Simulation summary

* CaCo5As3 in Cmcm: r2SCAN electrons per atom (filled shells, Co 3d) 7.9, band centre from the Fermi level (filled shells, Co 3d) -1.99 eV, electrons per atom (filled shells, As 4s) 1.6, band centre from the Fermi level (filled shells, As 4s) -12.42 eV, electrons per atom (filled shells, As 4p) 3.9, band centre from the Fermi level (filled shells, As 4p) -4.75 eV
* Ba3Lu2IrO9 in P-3m1: r2SCAN electrons per atom (filled shells, Ba 5p) 5.9, band centre from the valence band top (filled shells, Ba 5p) -11.13 eV, electrons per atom (filled shells, Lu 5d) 1.4, band centre from the valence band top (filled shells, Lu 5d) -2.60 eV, electrons per atom (filled shells, Lu 4f) 14, band centre from the valence band top (filled shells, Lu 4f) -1.54 eV
* C17H15N3S2 in P-1: r2SCAN+rVV10 electrons per atom (filled shells, C 2p) 2.8, band centre from the valence band top (filled shells, C 2p) -4.98 eV, electrons per atom (filled shells, H 1s) 0.7, band centre from the valence band top (filled shells, H 1s) -5.94 eV, electrons per atom (filled shells, N 2p) 3.5, band centre from the valence band top (filled shells, N 2p) -5.43 eV
* CsCe2Se6 in Immm: r2SCAN+rVV10 electrons per atom (filled shells, Cs 5p) 6.0, band centre from the Fermi level (filled shells, Cs 5p) -8.90 eV, electrons per atom (filled shells, Ce 5d) 2.0, electrons per atom (filled shells, Ce 4f) 1.1, band centre from the Fermi level (filled shells, Ce 4f) -0.83 eV, electrons per atom (filled shells, Se 4p) 4.4